Calculated properties

K3Cu2Cl9 (C2/c) was studied in r2SCAN meta-GGA, where its magnetic moment equals 0.0 μB/atom.
Cr3CoNi12 (P4/mmm) was studied in r2SCAN meta-GGA, where its magnetic moment equals 0.9 μB/atom.
Within r2SCAN meta-GGA, tetragonal AuFeCa₂N (P4/mmm, no. 123) is found to have a magnetic moment of 0.0 μB/atom.
Within r2SCAN meta-GGA, tetragonal Ni₂CoTa (I4/mmm, no. 139) is found to have a magnetic moment of 0.0 μB/atom.
Within r2SCAN meta-GGA, monoclinic ZnLa₂Ge₂ (C2/m, no. 12) is found to have a magnetic moment of 0.1 μB/atom.
monoclinic MoSnO₂ (C2/m, no. 12) was studied in HSE06+D3, where its magnetic moment equals 0.0 μB/atom.
Within DFT-LDA, NbCo3Ge2 (P4/mmm) (remark: doubtful: the smearing may have much effect on the result) is found to have a magnetic moment of 0.0 μB/atom.
Within DFT (PBEsol), the tetragonal Cu₅Ni₄ (101) surface (I4/mmm, no. 139) (9.5 Å thick film) is found to have a magnetic moment of 0.1 μB/atom.
Within r²SCAN+rVV10, Cs2AgAlAs2 (P42/m) is found to have a magnetic moment of 0.0 μB/atom.
hexagonal Cd₃Pt₂Rb (P6/mmm, no. 191) was studied in r2SCAN meta-GGA, where its magnetic moment equals 0.0 μB/atom.
tetragonal Ga₄Ni₅Mn (P4/mmm, no. 123) (under an applied pressure of 5 GPa) was studied in WC, where its magnetic moment equals 0.4 μB/atom.
Within r²SCAN+U, monoclinic FeBaP₂O₇ (P2₁/c, no. 14) is found to have a magnetic moment of 0.0 μB/atom.
Within DFT (PBEsol), tetragonal Ni₄CoW₃ (P4/mmm, no. 123) is found to have a magnetic moment of 0.3 μB/atom.
Within r2SCAN meta-GGA, rhombohedral AlFe₈Nb₃ (R3m, no. 160) is found to have a magnetic moment of 1.3 μB/atom.
Within HSE06 hybrid DFT, tetragonal VTiO₄ (I4₁md, no. 109) (+1% [100] uniaxial strain) is found to have a magnetic moment of 0.2 μB/atom.
Within r2SCAN meta-GGA, the tetragonal CoTi₄Zr (110) surface (P4/mmm, no. 123) (4.2 Å thick film) is found to have a magnetic moment of 0.0 μB/atom.
Within r2SCAN meta-GGA, orthorhombic Pt₃Ni₅ (Cmmm, no. 65) is found to have a magnetic moment of 0.7 μB/atom.
tetragonal CoZn₆MnN₂ (I4/mmm, no. 139) was studied in PBEsol+SOC (remark: doubtful), where its magnetic moment equals 0.1 μB/atom.
PbCa2CuSi2O8 (P-3m1) was studied in MVS, where its magnetic moment equals 0.1 μB/atom.
cubic Ti₃CuSr₄O₁₂ (Im3̄m, no. 229) was studied in r2SCAN meta-GGA, where its magnetic moment equals 0.1 μB/atom.
Na2TlPuBr8 (P2/m) was studied in r²SCAN+rVV10, where its magnetic moment equals 0.0 μB/atom.
monoclinic AuPt₂Pd₅ (C2/m, no. 12) was studied in r2SCAN meta-GGA, where its magnetic moment equals 0.1 μB/atom.
monoclinic PtVHfS₆ (Cm, no. 8) was studied in r²SCAN+rVV10, where its magnetic moment equals 0.1 μB/atom.
Within r²SCAN+rVV10, triclinic C₅H₁₁PN₂F₄ (P1̄, no. 2) is found to have a magnetic moment of 0.0 μB/atom.